Computed values

MnPF6 (space group No. 148) / r2SCAN+U / magnetic moment per atom: 0.00 μB/atom
Sc3Zr5Co4Si8 (space group No. 25) / DFT-r2SCAN (remark: the magnetic order is undecided) / magnetic moment per atom: 0.09 μB/atom
Sc6GaAl (space group P-6m2) / DFT-PBE / magnetic moment per atom: 0.28 μB/atom
Mg2CdSb2 (space group No. 8) / r2SCAN+rVV10 / magnetic moment per atom: 0.00 μB/atom
SrPtBe (space group No. 198) / DFT-r2SCAN / magnetic moment per atom: 0.00 μB/atom
ScCo2In (space group Fm-3m) / DFT-r2SCAN / magnetic moment per atom: 0.00 μB/atom
KCoF3 (space group No. 221) / r2SCAN+U / magnetic moment per atom: 0.00 μB/atom
Y3PS3 (space group No. 221) / DFT-r2SCAN / magnetic moment per atom: 0.00 μB/atom
CdI2-type SiS2 / r2SCAN+rVV10 / magnetic moment per atom: 0.00 μB/atom
O4-type LiCoO2 / DFT-r2SCAN / magnetic moment per atom: 0.00 μB/atom
Na3BO3 (space group No. 167) / DFT-r2SCAN / magnetic moment per atom: 0.00 μB/atom
Mn3C (space group Pnma) / DFT-PBE / magnetic moment per atom: 0.00 μB/atom
FrH (space group No. 225) / r2SCAN+rVV10 / magnetic moment per atom: 0.00 μB/atom
LiBC (space group F-43m) / DFT-PBE / magnetic moment per atom: 0.00 μB/atom
famatinite (Cu3SbS4) / r2SCAN+rVV10 / magnetic moment per atom: 0.00 μB/atom
MgPdSn (space group No. 216) / DFT-PBEsol / magnetic moment per atom: 0.00 μB/atom
GaTeCl7 (space group No. 143) / rev-vdW-DF2 / magnetic moment per atom: 0.00 μB/atom
ordered Mg0.5Cd0.5S (space group No. 122) / r2SCANh / magnetic moment per atom: 0.00 μB/atom
WIr3 (space group No. 221) / DFT-r2SCAN / magnetic moment per atom: 0.00 μB/atom
HfCu2Ga5 (space group No. 139) / DFT-r2SCAN / magnetic moment per atom: 0.00 μB/atom
Ni4Fe3Pt (space group I4/mmm) / DFT-PBEsol / magnetic moment per atom: 1.40 μB/atom
Li8Ga3 (space group No. 166) / DFT-r2SCAN / magnetic moment per atom: 0.00 μB/atom
VH2BO5 (space group No. 1) / DFT-r2SCAN / magnetic moment per atom: 0.00 μB/atom
As2O3 (space group Ima2) / DFT-PBE / magnetic moment per atom: 0.00 μB/atom